First-principles data

formula & space group & method & result \\
\hline
monoclinic potassium gallium scandium oxide (K$_2$GaScO$_4$) & P2/m & r2SCAN+D3(BJ) & volume of the unit cell (Z = 1) 101.7 Å³ \\
Mg2LaTaO6 & R-3 & DFT-PBE & volume of the unit cell (hexagonal axes, Z = 3) 393.8 Å³; volume per atom 13.13 Å³ \\
monoclinic ordered Sr$_{0.5}$Ca$_{0.5}$N$_2$ & C2 & SevenNet-l3i5 (machine-learned potential) & volume of the unit cell 175.1 Å³; number of atoms in the cell 12; volume per atom 14.59 Å³ \\
monoclinic Cl5 K1 Pu1 & C2/c, #15 & r2SCAN+rVV10 & volume of the unit cell (Z = 4) 835.5 Å³; volume per atom 29.84 Å³ \\
cubic TiCu$_5$ intermetallic & F$\bar{4}$3m & DFT (r2SCAN) & volume of the unit cell 299.0 Å³; number of atoms in the cell 24 \\
cubic nickel silicide (Ni$_4$Si$_3$) & I$\bar{4}$3d & DFT (r2SCAN) & volume of the unit cell (28 atoms) 329.0 Å³; volume per atom 11.75 Å³ \\
tetragonal barium gold aluminum arsenide (Ba$_2$Au$_3$Al$_4$As) & P$\bar{4}$m2 & DFT (r2SCAN) & volume of the unit cell (10 atoms) 227.3 Å³; volume per atom 22.73 Å³ \\
orthorhombic Ni$_2$InSn intermetallic & Cmcm & DFT-PBEsol & volume of the unit cell 242.9 Å³; number of formula units Z 4 \\
Al5NP2As2 & R3m & DFT-PBE & volume of the unit cell (hexagonal axes) 591.0 Å³; number of atoms in the cell 30 \\
monoclinic Rb$_2$BaCd$_2$Se$_3$S & Cm & PET-MAD-S 1.6 (machine-learned potential) & volume of the unit cell 609.2 Å³; number of formula units Z 2 \\
cubic magnesium vanadium oxide (Mg$_7$VO$_8$) & Fm$\bar{3}$m & r2SCAN+U & volume of the unit cell (64 atoms) 602.9 Å³; volume per atom 9.420 Å³ \\
monoclinic lutetium magnesium zirconium oxide (Lu$_2$MgZrO$_6$) & P2$_1$/c & hybrid DFT (HSE06) & volume of the unit cell 238.4 Å³; number of formula units Z 2; volume per atom 11.92 Å³ \\
Mg2In5Bi & P4/mmm & DFT-PBE & volume of the unit cell 211.9 Å³; number of atoms in the cell 8 \\
WSCl4 & I4 & r2SCAN+rVV10 & volume of the unit cell (12 atoms) 322.2 Å³ \\
tetragonal copper magnesium aluminum sulfide (CuMg$_2$AlS$_4$) & I$\bar{4}$ & DFT-PBEsol & volume of the unit cell (16 atoms) 323.2 Å³ \\
ZrTiFe2 & P4/mmm & DFT (r2SCAN) & volume of the unit cell 60.72 Å³; number of formula units Z 1 \\
tetragonal AlZn intermetallic & P4/mmm & DFT (r2SCAN) & volume of the unit cell 31.57 Å³; number of formula units Z 1 \\
tetragonal cesium sodium selenide (CsNaSe) & P4/nmm & PET-OMAD-S+D3(BJ) (machine-learned potential) & volume of the unit cell 182.7 Å³; number of formula units Z 2 \\
antifluorite Na$_2$Te & - & DFT (r2SCAN) & volume of the unit cell (Z = 4) 386.0 Å³ \\
orthorhombic HfNF & Pmn2$_1$ & SevenNet-0 (machine-learned potential) & volume of the unit cell (6 atoms) 83.17 Å³ \\
CaAl2TiO6 & C2/c & DFT (r2SCAN) & volume of the unit cell (40 atoms) 499.2 Å³ \\
cubic TaW intermetallic & Pm$\bar{3}$m & PET-MAD-S 1.6 (machine-learned potential) & volume of the unit cell (2 atoms) 33.71 Å³; volume per atom 16.85 Å³ \\
cubic cesium indium gold bromide (Cs$_2$InAuBr$_6$) & Fm$\bar{3}$m & CHGNet 0.3.0+D3(BJ) (machine-learned potential) & volume of the unit cell 1339 Å³; number of atoms in the cell 40 \\
rhombohedral Sc$_2$GeTe & R3m & PET-OMat-S (machine-learned potential) & volume of the unit cell (hexagonal axes) 286.1 Å³; number of atoms in the cell 12 \\
tetragonal Ag$_2$HgSiSe$_4$ & I$\bar{4}$ & r2SCAN+rVV10 & volume of the unit cell (Z = 2) 407.2 Å³ \\
mottramite (PbCuVO$_4$(OH)) & - & r2SCAN+U & volume of the unit cell 430.6 Å³; number of atoms in the cell 36; volume per atom 11.96 Å³ \\
Au4MoTe4 & P-1 & r2SCAN+rVV10 & volume of the unit cell 1716 Å³; number of atoms in the cell 72; volume per atom 23.83 Å³ \\
ThNi2Sn2 & P4/nmm & DFT (r2SCAN) & volume of the unit cell 196.8 Å³; number of atoms in the cell 10 \\
Cu$_2$MnAl Heusler alloy & - & BEEF-vdW & volume of the unit cell (16 atoms) 214.2 Å³ \\
rock-salt ScP & Fm-3m & hybrid DFT (HSE06) & volume of the unit cell 149.5 Å³; number of atoms in the cell 8; volume per atom 18.68 Å³ \\
tetragonal nickel zinc selenide (Ni$_5$ZnSe) & P4/mmm & hybrid DFT (HSE06) & volume of the unit cell 83.97 Å³; number of formula units Z 1; volume per atom 12.00 Å³ \\
tetragonal RbCl$_2$F & P4/mmm & SCAN & volume of the unit cell 106.1 Å³; number of formula units Z 1 \\